Computed values

We ran r2SCAN on KLiZnO2 (space group C2/m) and found that its highest polar longitudinal frequency is 648 cm-1.
When Ga2 Ge1 Mg1 O6 (space group #15) is calculated with r2SCAN, the highest polar longitudinal frequency is 870 cm-1.
When PtGeSe4 (space group C2/m) is calculated with r2SCAN and r2SCAN+rVV10, the highest polar longitudinal frequency is 257 cm-1.
When ordered Ga0.5Al0.5N (space group #26) is calculated with r2SCAN, the highest polar longitudinal frequency is 848 cm-1.
We ran r2SCAN+U and HSE06 on La2 Mg1 Mo1 O6 (space group #2) and found that its highest polar longitudinal frequency is 707 cm-1.
When škáchaite (CaCo(CO3)2) is calculated with r2SCAN+U and HSE06, the highest polar longitudinal frequency is 1571 cm-1.
We ran r2SCAN on O8 Ti3 Zn2 (space group #12) and found that its highest polar longitudinal frequency is 751 cm-1.
We ran r2SCAN on Cu2 K1 Se4 V1 (space group #40) and found that its highest polar longitudinal frequency is 382 cm-1.